Simulation summary

With r2SCAN, we obtain for a (100) slab of L21 Co₂VSn (terminated by half a plane of Co, with VSn beneath) a surface energy of 2.27 J/m².

With HISS, we obtain for a (100) slab of AgHg₂AlS₄ (I4̄2m) (5.8 Å film) a computed smallest direct gap of 3.661 eV.

With r²SCAN+rVV10, we obtain for Cs₃NaU₃Se₈ (R3̄m) a hole mass (in the ab plane) of 4.5 m_e.

Calculations on alpha-calcium tetrahydroborate (Fddd) with r2SCAN yield a mean Bader charge (Ca) of 1.61 e, a mean Bader charge (B) of 1.80 e and a mean Bader charge (H) of -0.65 e.

With r2SCAN, we obtain for lithium borocarbide (P6₃/mmc) (at 600 K) a median speed (heat carriers along the best direction) of 8.5 km/s and a median lifetime (heat carriers along the best direction) of 1.5 ps.

Calculations on Mg3Au2Zn9 (Immm) with r2SCAN yield a states at the Fermi level per eV per atom of its element (Au 5d) of 0.056 and a states at the Fermi level per eV per atom of its element (Zn 3d) of 0.006.

Calculations on the 119Sn Mössbauer resonance in Ag₂Sn (I4/mmm) with r2SCAN yield an isomer shift against CaSnO3 or SnO2 (Sn) of 2.37 mm/s, a quadrupole splitting (Sn) of 1.08 mm/s, a field gradient Vzz (Sn) of -13.0 ×10²¹ V/m² and a field gradient's asymmetry (Sn) of 0.00.

Calculations on LaMo₂Si₂C (P4/mmm) (+2.4% uniaxial strain along [110], other dimensions held) with vdW-DF3-opt2 yield a computed band gap of 0.00 eV.

With r2SCAN, we obtain for LaAgGa2Al4 (P4/mmm) a wavelength (dip in reflectance) of 570 nm and a reflectance (dip in reflectance) of 51 %.

Calculations on LiBa₄Nb₃O₁₂ (Im3̄m) with GW (G0W0@r²SCAN) yield an onset of strong absorption (10 per μm) of 4.474 eV, a reflectance at 589 nm of 13.78 %, a refractive index at 589 nm of 2.180, an extinction coefficient at 589 nm of 0.000, a refractive index at 193 nm of 2.628 and an extinction coefficient at 193 nm of 1.369.

With AM05, we obtain for Ba₄Zn₂SbAsBi₂ (Cm) (remark: doubtful: it includes the strain energy of another functional's geometry) a formation energy of -0.80 eV per atom.

Calculations on Zn₅Se₄Te (R3m) with r2SCAN yield a formation energy of -0.77 eV per atom.

With r²SCAN+rVV10, we obtain for orthorhombic LaScO₃(001) on top of cubic SrF₂(110) a work of separation of 0.98 J/m², a shortest distance across of 2.40 Å and an interface dipole of 1.01 eV.

Calculations on SrIr₂InSn (P4/nmm) with r2SCAN yield a computed band gap of 0.00 eV.

Calculations on TiRhPtAu (I4̄m2) with r2SCAN yield a states at the Fermi level of 0.49 per eV per atom.

Calculations on F on O's site in YP5O14 (C2/c) (site 8f at 0.08 0.07 0.09, in the growth that favours it most) with r²SCAN with HSE06 band edges yield a formation energy with Fermi level at valence band top (charge +1) of -2.78 eV, a formation energy with Fermi level at valence band top (charge 0) of 2.38 eV and a formation energy with Fermi level at valence band top (charge -1) of 5.90 eV.